First-principles data

V2HfF8 in C2/m, No. 12 / r2SCAN+U / C_v(50 K): 44 J/(mol K) / C_v(100 K): 111 J/(mol K) / C_v(200 K): 195 J/(mol K) / C_v(298 K): 230 J/(mol K) / C_v(600 K): 262 J/(mol K) / C_v(1000 K): 270 J/(mol K)
SnCdAg2Te4 in I-42m, No. 121 / r2SCAN+rVV10 / C_v(50 K): 108.0 J/(mol K) / C_v(100 K): 163.2 J/(mol K) / C_v(200 K): 188.8 J/(mol K) / C_v(298 K): 194.4 J/(mol K) / C_v(600 K): 198.4 J/(mol K) / C_v(1000 K): 199.2 J/(mol K)